DFT results

a learned potential, quasi-harmonic to first order, at constant pressure, on a structure that the potential relaxed and DFT didn't gives LuMnC<sub>2</sub> (P6<sub>3</sub>/mmc, no. 194) a C<sub>p</sub> at 300 K (MLIP) of 76.0 J/(mol K).